Task: estimate the r²SCAN result for CuNi3Sn3 (space group Cm).
Answer: cell volume (14 atoms) 232.8 Å³ and volume per atom 16.63 Å³

Task: estimate the r²SCAN result for Ca2Cu3AgSb4 (space group P-4m2).
Answer: conventional cell volume (Z = 1) 223.8 Å³ and volume per atom 22.38 Å³